With r2SCAN, we obtain for FeNbO$_3$ (R$\bar{3}$c, No. 167) (remark: another spin order may be lower) a magnetic moment of 3.0 μB per formula unit. Calculations on Cd2Mn3O8 (C2/m) with r2SCAN yield a magnetic moment of 0.00 μB per formula unit. With r2SCAN, we obtain for TlMn$_2$Se$_4$ (P2/m, No. 10) a magnetic moment of 7.0 μB per formula unit. With r²SCAN+rVV10, we obtain for AcMg$_2$InSe$_5$ (Cmc2$_1$, No. 36) a magnetic moment of 0.00 μB per formula unit. With MS-PBEl, we obtain for Fe$_3$Pt$_2$Pd (P4/mmm, No. 123) (remark: another spin order may be lower) a magnetic moment of 10.23 μB per formula unit. Calculations on CdNi2F6 (P-31m) with r²SCAN+U (remark: the magnetic order is undecided) yield a magnetic moment of 0.00 μB per formula unit. Calculations on RbCoMoCl$_6$ (C2, No. 5) with r²SCAN+U+rVV10 yield a magnetic moment of 0.00 μB per formula unit. With r2SCAN, we obtain for RbZn$_3$GaS$_5$ (P222$_1$, No. 17) a magnetic moment of 0.00 μB per formula unit. With r²SCAN+rVV10, we obtain for Li3GeS3 (R-3) a magnetic moment of 0.00 μB per formula unit. With r2SCAN, we obtain for Sc2Mg3In (Fmmm) a magnetic moment of 0.84 μB per formula unit. With r2SCAN, we obtain for BaRhSO$_6$ (P312, No. 149) (remark: another spin order may be lower) a magnetic moment of 1.00 μB per formula unit. Calculations on NaLiCdSnS$_4$ (P2/m, No. 10) with HSE06+D3 yield a magnetic moment of 0.00 μB per formula unit. With r²SCAN+rVV10, we obtain for PbICl (lead chloride iodide) (P4/nmm, No. 129) a magnetic moment of 0.00 μB per formula unit. With r2SCAN, we obtain for Ti$_5$Te$_8$ (C2/m, No. 12) a magnetic moment of 0.00 μB per formula unit. With r2SCAN, we obtain for Nb2Si3As (P4mm) a magnetic moment of 0.00 μB per formula unit. With PBEsol, we obtain for RuCoSi$_2$ (P2$_1$, No. 4) (remark: other calculations of this phase find no net moment) a magnetic moment of 0.71 μB per formula unit. Calculations on LiRu$_2$Ir$_2$Pd (P4/mmm, No. 123) with r2SCAN yield a magnetic moment of 0.00 μB per formula unit. With r²SCAN+rVV10, we obtain for PrHfAs (P4/nmm, No. 129) (remark: 4f moments left out; the magnetic order is undecided) a magnetic moment of 0.40 μB per formula unit. With rSCAN, we obtain for MoMn$_3$Te$_4$ (P$\bar{4}$3m, No. 215) (remark: doubtful; another spin order may be lower) a magnetic moment of 11.00 μB per formula unit. With r2SCAN, we obtain for CrTe (F-43m) a magnetic moment of 4.0 μB per formula unit. With r2SCAN, we obtain for TaIr$_2$Zn (I4/mmm, No. 139) a magnetic moment of 0.00 μB per formula unit. With r²SCAN+rVV10, we obtain for InAsF6 (R-3) a magnetic moment of 0.00 μB per formula unit. With r2SCAN, we obtain for CaGeN (C2/m) a magnetic moment of 0.00 μB per formula unit. With HSE06, we obtain for CdV2O6 (C2/m) a magnetic moment of 0.00 μB per formula unit.